Calculated properties

| Compound | Symmetry | Functional | Energy of formation [eV per atom] |
|---|---|---|---|
| Na2Ta3O6 | P6_322, No. 182 | r²SCAN+rVV10 | -2.6 |
| BaCdTiSe4 | I-4 | r²SCAN | -1.4 |
| SrHgSiS4 | Ama2, No. 40 | r²SCAN+rVV10 | -1.2 |
| Be2B2O5 | C2/c, No. 15 | r²SCAN | -2.7 |
| Cs2TlBiI6 | R-3, No. 148 | r²SCAN+rVV10 | -1.1 |
| HfSiC2 | P-4m2 | LAK | -0.1 |
| NbBr2Cl2 | Immm, No. 71 | r²SCAN+D4 | -1.3 |
| BaAuSi | Immm | r²SCAN | -0.7 |
| Bi(OH)F2 | P21/m | r²SCAN+rVV10 | -2.0 |
| CsMgH3 | R-3m, No. 166 | r²SCAN | -0.3 |
| SrGaGeH | P3m1 | r²SCAN | -0.6 |
| Ni2ZnSn | Fm-3m, No. 225 | r²SCAN | -0.2 |